Simulation summary

crystal, symmetry, case, theory, result
SrCaMg4O6, C2/m, "+1.5% biaxial strain in the (001) plane, other dimensions held", hybrid DFT (HSE06), mean distance to the nearest neighbour 2.122 Å; shortest distance from Ca to its first shell of neighbours 2.634 Å; longest distance from Ca to its first shell of neighbours 2.671 Å
SrHfB2C2, P-3m1, "(11-20) face, 4.4 Å film", DFT (r2SCAN), mean distance to the nearest neighbour 1.960 Å; distance between the film's outermost nuclei 4.476 Å; shortest distance between two atoms 1.559 Å
CoNiCu4Al4, Cm, "+1% uniaxial strain along [001], other dimensions held", DFT (r2SCAN), mean distance to the nearest neighbour 2.409 Å; shortest distance from Co to its first shell of neighbours 2.423 Å; longest distance from Co to its first shell of neighbours 2.741 Å
W3Ti, Ama2, on the lattice of W3Mo, DFT (r2SCAN), mean distance to the nearest neighbour 2.593 Å; mean distance from the Ti site to its 14 nearest neighbours 2.933 Å
Pt3GeBi5, -, "(10-10)-cut slab, about 11 Å thick (on the ordered crystal's own axes), with Sb for the outermost Bi", DFT (PBEsol), mean distance to the nearest neighbour 2.599 Å; height between the outermost atoms 9.136 Å; distance from a replaced site to the nearest atom of the rest of the film 2.610 Å
BaMgPF, P4/nmm, "(101) face, 7.8 Å film", hybrid DFT (HSE06), mean distance to the nearest neighbour 2.559 Å; distance between the film's outermost nuclei 6.870 Å; shortest distance between two atoms 2.464 Å
PtS, P42/m, +1.5% shear strain between [100] and [001], hybrid DFT (HSE06), mean distance to the nearest neighbour 2.316 Å; shortest distance from S to its first shell of neighbours 2.303 Å; longest distance from S to its first shell of neighbours 2.348 Å
Lu2SiS, R-3m, on the lattice of Sc2SiS, DFT (r2SCAN), mean distance to the nearest neighbour 2.677 Å; mean distance from the Lu site to its 6 nearest neighbours 2.678 Å
RbErS2, P63/mmc, on the lattice of CsErS2, DFT (PBEsol), mean distance to the nearest neighbour 2.908 Å; mean distance from the Rb site to its 6 nearest neighbours 3.390 Å
NbS2, -, "atomically thin sheet, +2% uniaxial strain in its plane, at right angles to a shortest lattice vector, other dimensions held", DFT (r2SCAN), mean distance to the nearest neighbour 2.482 Å; height between the outermost atoms 3.007 Å; shortest distance from S to its first shell of neighbours 2.482 Å; longest distance from S to its first shell of neighbours 2.491 Å
Mg4HgS2Se3, R3m, +2.4% shear strain between [11-20] and [0001], hybrid DFT (HSE06), mean distance to the nearest neighbour 2.514 Å; shortest distance from Se to its first shell of neighbours 2.548 Å; longest distance from Se to its first shell of neighbours 2.648 Å
InAl5P6, C222, on the lattice of InAl5As6, DFT (r2SCAN), mean distance to the nearest neighbour 2.472 Å; mean distance from the P site to its 4 nearest neighbours 2.488 Å